Simulation summary

Task: estimate the PBEsol result for monoclinic Zn₃STeSe [Cc].
Answer: mean electron effective mass 0.11 electron masses